Calculated properties

| Formula | Symmetry | Method | Result |
|---|---|---|---|
| Mg4ScSe5 | I4/mmm | PET-MAD-S 1.6 (machine-learned potential) | unit cell volume 415.1 Å³; number of formula units Z 2 |
| kesterite-type Cu2ZnSiTe4 | - | HSE06 | unit cell volume (Z = 2) 431.0 Å³; volume per atom 26.94 Å³ |